DFT results

compound; space group; method; remark; result
orthorhombic W-Ir-Tl compound WIr8Tl; Cmmm; DFT-r2SCAN; -; "cell volume V 650.0 Å³; number of formula units Z 4"
triclinic ZnFeP2O7; P1; GAM; -; "unit cell volume 131.2 Å³; number of atoms in the cell 11; volume per atom 11.93 Å³"
CuAg3Cd2Ge2S2Te6; P1; DFT-PBEsol; -; cell volume V (Z = 1) 443.4 Å³
rhombohedral lithium calcium bromide LiCaBr3; R3c; SevenNet-0 (machine-learned potential); -; volume of the conventional unit cell (hexagonal axes, 30 atoms) 872.8 Å³
tetragonal Ba-Al-Zn compound Ba12Al2Zn; I4/m; HSE12s; -; unit-cell volume (30 atoms) 1595 Å³
orthorhombic scandium nickel boride Sc2NiB6; Cmmm; DFT-PBE; -; "volume of the unit cell 332.6 Å³; number of formula units Z 4; volume per atom 9.240 Å³"
orthorhombic Ag-Au compound AgAu; Pmma; EAM (force field); -; "unit-cell volume 67.42 Å³; number of atoms in the cell 4; volume per atom 16.85 Å³"
trigonal Au-Pb-Bi compound AuPbBi; P3m1; DFT-HSE06; doubtful: it relaxed to a cell whose proportions differ from the given one's by over 8%; "conventional cell volume 89.64 Å³; number of formula units Z 1; volume per atom 29.88 Å³"
orthorhombic AuBrF; Ibam; DFT-r2SCAN; -; "cell volume V 546.7 Å³; number of formula units Z 8; volume per atom 22.78 Å³"
cubic titanium; Im-3m; DFT (LDA); -; "cell volume V 32.06 Å³; number of atoms in the cell 2"
orthorhombic Cu-Au-Al compound Cu2Au5Al; Pbam; DFT-r2SCAN; -; "cell volume 250.4 Å³; number of atoms in the cell 16"
orthorhombic ordered GaTe0.75S0.25; Cmmm; PET-MAD-S 1.6 (machine-learned potential); -; "unit cell volume 873.2 Å³; number of atoms in the cell 32"
orthorhombic zirconium titanium vanadium silicide ZrTi2VSi8; Pmm2; DFT (LDA); -; cell volume (12 atoms) 167.4 Å³
monoclinic ordered Sn0.5Si0.5O2; P21; MACE-MPA-0 (machine-learned potential); -; volume of the unit cell (24 atoms) 442.3 Å³
monoclinic sulfur trioxide; P21/c; r2SCAN+D4; -; unit cell volume (Z = 4) 208.2 Å³
MgCu2-type ScAl2; -; optB86b-vdW; -; "volume of the unit cell 430.8 Å³; number of formula units Z 8"
tetragonal Y-Sc-Zn compound Y4ScZn5; P4/mmm; DFT-r2SCAN; -; cell volume V (Z = 1) 217.9 Å³
Cr2Al; I4/mcm; DFT-r2SCAN; -; unit cell volume (12 atoms) 158.4 Å³
orthorhombic niobium dioxyfluoride; Amm2; vdW-DF-cx; -; unit cell volume (Z = 4) 243.5 Å³
β-tantalum oxynitride; -; DFT-r2SCAN; -; conventional cell volume (Z = 4) 127.9 Å³
cubic strontium manganese rhenium oxide Sr2MnReO6; Fm-3m; r2SCAN+U; -; "volume of the conventional unit cell 514.4 Å³; number of formula units Z 4"
scheelite lanthanum niobate; -; MS-B86bl; -; "cell volume 345.4 Å³; number of atoms in the cell 24"
cubic Mn-Rh-Pt-Ga compound MnRhPtGa; F-43m; DFT-PBEsol; -; "unit cell volume (Z = 4) 221.9 Å³; volume per atom 13.87 Å³"
monoclinic platinum palladium nickel silicide PtPd2Ni3Si3; Pm; optB88-vdW; -; volume of the unit cell (Z = 1) 120.3 Å³